Calculated properties

According to GGA-PBE, CsAgCu$_{2}$Se$_{2}$ (#12) has a unit cell volume (12 atoms) of 391.6 Å³ and a volume per atom of 32.63 Å³.

According to r²SCAN+U, BaPrCuFeO$_{5}$ (#99) has a unit cell volume of 121.0 Å³, a number of atoms in the cell of 9 and a volume per atom of 13.45 Å³.

According to MACE-MPA-0 (machine-learned potential), Pd$_{2}$NiSn$_{4}$ (#166) has a unit cell volume (hexagonal axes) of 442.6 Å³ and a number of atoms in the cell of 21.

According to r²SCAN+rVV10, TiPtNiZn (#119) has a unit cell volume (8 atoms) of 107.0 Å³.

According to PBEsol+D3(BJ), AlOBr (Pmmn) has a unit cell volume (6 atoms) of 95.61 Å³.

At the GGA-PBEsol level, Sr$_{2}$Ag$_{2}$CoO$_{2}$Se$_{2}$ (#139) shows a unit cell volume of 312.7 Å³ and a number of formula units Z of 2.

According to GGA-PBEsol, CoPdNi$_{2}$ (#119) has a unit cell volume of 92.17 Å³ and a number of formula units Z of 2.

At the r²SCAN level, MgNi$_{2}$P$_{2}$ (#139) shows a unit cell volume of 131.1 Å³ and a number of formula units Z of 2.